Computed values

Within r2SCAN meta-GGA, BeSnSb2 in No. 122 is found to have a mean atomic volume of 28.3 Å³/atom. Ca2Au5Si2 in No. 123 was studied in r2SCAN meta-GGA, where its mean atomic volume equals 19.4 Å³/atom. Within EAM (force field), TaWCu2 in Pm is found to have a mean atomic volume of 14.8 Å³/atom. Within HSE12, RuNiAl2 in P4/mmm is found to have a mean atomic volume of 12.5 Å³/atom. Hf12Re3Os6Ag5 in No. 65 was studied in r2SCAN meta-GGA, where its mean atomic volume equals 17.6 Å³/atom. Within r²SCAN+rVV10, Ca4SiP4 in P-43n is found to have a mean atomic volume of 22.9 Å³/atom. Within r²SCAN+rVV10, C14H17N3O5 in No. 2 is found to have a mean atomic volume of 8.7 Å³/atom. Zr5Sb4 in No. 193 was studied in revTPSS, where its mean atomic volume equals 21.9 Å³/atom. MoOCl3 in P-421m was studied in HSE06 hybrid DFT, where its mean atomic volume equals 28.3 Å³/atom. Within r²SCAN+rVV10, Cs3Rb2BaI6 in No. 12 is found to have a mean atomic volume of 50.8 Å³/atom. Within GFN1-xTB (tight binding), Bi4SeSTe4 in C2/m (C2/m order with 67% unlike pairs) is found to have a mean atomic volume of 28.1 Å³/atom. Within DFT-LDA, Cd2Sn2AsSb3 in No. 5 is found to have a mean atomic volume of 31.7 Å³/atom.